| crystal | space group | system | functional | remark | result | measured |
|---|---|---|---|---|---|---|
| CaCu2SiS4 | I-42m, tetragonal | uniaxial strain ∥ [100]: -0.8% | HSE06 | - | softest optical mode frequency at q = 0 (negative if unstable) 69.34 cm⁻¹ | - |
| Cs2HgCoCl6 | Fm-3m | - | HSE06 | - | computed band-gap energy 1.90 eV | - |
| cubic Cs2AgInCl6 | - | holes in the valence band | r2SCAN + spin-orbit coupling | - | Seebeck coefficient at room temperature and a carrier concentration of 1e+18 cm⁻³ 660 uV/K; Seebeck coefficient at room temperature and a carrier concentration of 1e+19 cm⁻³ 462 uV/K; Seebeck coefficient at room temperature and a carrier concentration of 1e+20 cm⁻³ 263 uV/K; Seebeck coefficient at room temperature and a carrier concentration of 1e+21 cm⁻³ 75 uV/K | - |
| LiFeSn2O6 | R3 | - | HSE06 | not the ground state; doubtful: the result may have an error that comes from the set-up or the analysis | mean first-shell distance at the Sn site 2.050 Å | - |
| La6RuIr2Pd | R3, rhombohedral | - | r²SCAN | - | ε2 at 3 eV excluding the intraband (Drude) term 15; ε2 at 5 eV excluding the intraband (Drude) term 7.0 | - |
| Na3RuH7 | P4_2/mnm, tetragonal | electron transport | r2SCAN + spin-orbit coupling | - | Seebeck coefficient at 900 K and a carrier concentration of 1e+18 cm⁻³ -677 uV/K; Seebeck coefficient at 900 K and a carrier concentration of 1e+19 cm⁻³ -479 uV/K; Seebeck coefficient at 900 K and a carrier concentration of 1e+20 cm⁻³ -283 uV/K; Seebeck coefficient at 900 K and a carrier concentration of 1e+21 cm⁻³ -108 uV/K | - |
| BaScO2F | P4/mmm, tetragonal | - | r²SCAN | - | computed band-gap energy 3.62 eV | - |
| BaNb2O6 | Pbam, orthorhombic | - | r²SCAN | - | G-modulus 61.8 GPa; Young's modulus E 160 GPa; negative ratio of transverse to axial strain 0.29; mass density 5.57 g cm⁻³; B 117 GPa; universal anisotropy factor AU 1.3 | BaNb2O6 (phase not stated): density = 5.44 g/cm³ |
| Ca2RhNiZn | Imm2, orthorhombic | - | r²SCAN | - | cell volume per atom 19.4 Å3/atom | - |
| Mg2FeO3(OH)2 | P6_3/mmc, hexagonal | - | r2SCAN+rVV10 | - | E(trial's own order) − E(lowest order found, collinear or not) 9.1 meV per magnetic atom; energy gain of noncollinear order at fixed geometry 11.2 meV per magnetic atom; angle between the nearest non-collinear spins 120 °; E(lowest collinear) − E(noncollinear) 9.1 meV per magnetic atom; energy gain of noncoplanar order over the lowest coplanar or collinear state 0.0 meV per magnetic atom; energy of the FM state above the lowest magnetic order (collinear or noncollinear) 195 meV per magnetic atom | - |
| Sr2Cu2TeO6Br2 | P2_1/c, monoclinic | - | r2SCAN + spin-orbit coupling | - | orbital magnetic moment of copper with spins along [0.41 0 1] 0.024 Bohr magnetons; Cu orbital moment for magnetization along the b axis 0.030 Bohr magnetons | - |
| Sn0.34Ga0.28Zn0.26Si0.12O1.6 glass | - | - | r2SCAN+rVV10 | a learned potential made the glass | Cahill-Watson-Pohl minimum thermal conductivity at room temperature 0.97 W m⁻¹ K⁻¹; glass-limit thermal conductivity from Cahill's formula for T ≫ ΘD 1.1 W m⁻¹ K⁻¹; longitudinal acoustic (LA) sound velocity vLA 5.24 km/s; shear wave velocity 2.66 km/s | - |